Simulation summary

When AgPd2W (P4/mmm, #123) (biaxially strained by -0.75% in the (001) plane) is calculated with PBEsol+DMFT, the largest paramagnetic-state d-shell local moment at long times is 0.000 μB, the max. instantaneous d moment is 0.758 μB and the quasiparticle mass enhancement is 1.018.
We ran PBEsol+DMFT on V2CSn MAX phase and found that its largest paramagnetic-state d-shell local moment at long times is 0.208 μB, its max. instantaneous d moment is 1.820 μB and its quasiparticle mass enhancement is 1.262.
We ran PBEsol+DMFT on Co21Mn2B6 (Fm-3m, #225) and found that its largest paramagnetic-state d-shell local moment at long times is 3.018 μB and its max. instantaneous d moment is 3.341 μB.
We ran PBEsol+DMFT on Mn2LaBaS5 (P4/mmm, #123) (external pressure of 8 GPa) and found that its largest paramagnetic-state d-shell local moment at long times is 3.467 μB and its max. instantaneous d moment is 3.651 μB.
When Mo3Co (Pm-3n) is calculated with PBEsol+DMFT, the largest paramagnetic-state d-shell local moment at long times is 0.532 μB, the max. instantaneous d moment is 1.759 μB and the quasiparticle mass enhancement is 1.435.
We ran PBEsol+DMFT on vanadium disulfide (VS2) (R3m, #160) (constrained to the TaS2 lattice) and found that its largest paramagnetic-state d-shell local moment at long times is 0.594 μB, its max. instantaneous d moment is 1.859 μB and its quasiparticle mass enhancement is 1.589.
When Ni5Ta (P2/m, #10) is calculated with PBEsol+DMFT, the largest paramagnetic-state d-shell local moment at long times is 0.107 μB, the max. instantaneous d moment is 1.030 μB and the quasiparticle mass enhancement is 1.418.
We ran PBEsol+DMFT on GaCuCoRu (P4mm, #99) and found that its largest paramagnetic-state d-shell local moment at long times is 0.607 μB, its max. instantaneous d moment is 1.527 μB and its quasiparticle mass enhancement is 1.696.
When Rh substituting for Mg in zinc blende magnesium selenide (dopant: Rh, 3.7%) is calculated with PBEsol+DMFT, the largest paramagnetic-state d-shell local moment at long times is 2.371 μB and the max. instantaneous d moment is 2.470 μB.
When Pt3TiTa4 (Cmmm, #65) is calculated with PBEsol+DMFT, the largest paramagnetic-state d-shell local moment at long times is 0.149 μB, the max. instantaneous d moment is 1.580 μB and the quasiparticle mass enhancement is 1.042.
We ran PBEsol+DMFT on CuRu2W (Pmmm, #47) and found that its largest paramagnetic-state d-shell local moment at long times is 0.086 μB, its max. instantaneous d moment is 1.515 μB and its quasiparticle mass enhancement is 1.141.
When CoFeSrSi2 (I-4m2, #119) is calculated with PBEsol+DMFT, the largest paramagnetic-state d-shell local moment at long times is 0.294 μB, the max. instantaneous d moment is 1.702 μB and the quasiparticle mass enhancement is 1.323.
We ran PBEsol+DMFT on CoCu (Pm-3m) and found that its largest paramagnetic-state d-shell local moment at long times is 1.126 μB, its max. instantaneous d moment is 1.666 μB and its quasiparticle mass enhancement is 3.018.
We ran PBEsol+DMFT on KMnSe2 (I-4m2) and found that its largest paramagnetic-state d-shell local moment at long times is 3.926 μB and its max. instantaneous d moment is 4.068 μB.
We ran PBEsol+DMFT on ZnNiRhHf (I-4m2, #119) and found that its largest paramagnetic-state d-shell local moment at long times is 0.037 μB, its max. instantaneous d moment is 1.158 μB and its quasiparticle mass enhancement is 1.086.
We ran PBEsol+DMFT on Li substituting for Mn in L12 Pt3Mn (substitution level 1/8) and found that its largest paramagnetic-state d-shell local moment at long times is 3.983 μB and its max. instantaneous d moment is 4.085 μB.
We ran PBEsol+DMFT on MnTiTe4 (C2/m, #12) (biaxially strained by -0.8% in the (100) plane) and found that its largest paramagnetic-state d-shell local moment at long times is 3.359 μB and its max. instantaneous d moment is 3.549 μB.
When TiHfN2S (I4mm, #107) (biaxially strained by -1% in the (001) plane) is calculated with PBEsol+DMFT, the largest paramagnetic-state d-shell local moment at long times is 0.073 μB and the max. instantaneous d moment is 1.326 μB.
We ran PBEsol+DMFT on the (010) Co5V surface (Cmmm, #65) (10.5-Å-thick slab) and found that its largest paramagnetic-state d-shell local moment at long times is 0.729 μB, its max. instantaneous d moment is 1.852 μB and its quasiparticle mass enhancement is 2.013.
We ran PBEsol+DMFT on AlCo7 (Fm-3m, #225) (biaxially strained by -0.8% in the (001) plane) and found that its largest paramagnetic-state d-shell local moment at long times is 0.730 μB, its max. instantaneous d moment is 1.645 μB and its quasiparticle mass enhancement is 2.069.
We ran PBEsol+DMFT on Mn2GeSe4 (I-42m) (-1.6% uniaxial strain along [001]) and found that its largest paramagnetic-state d-shell local moment at long times is 4.703 μB and its max. instantaneous d moment is 4.735 μB.
We ran PBEsol+DMFT on Co substituting for Ni in NiMn2Cr (Fm-3m, #225) (substitution level 1/8) and found that its largest paramagnetic-state d-shell local moment at long times is 1.866 μB and its max. instantaneous d moment is 2.666 μB.
We ran PBEsol+DMFT on W4TiCN4 (Amm2, #38) and found that its largest paramagnetic-state d-shell local moment at long times is 0.039 μB and its max. instantaneous d moment is 1.448 μB.
We ran PBEsol+DMFT on CoFe2 (P-3m1, #164) (+3% equibiaxial strain in (0001), other strain components zero) and found that its largest paramagnetic-state d-shell local moment at long times is 2.411 μB and its max. instantaneous d moment is 2.681 μB.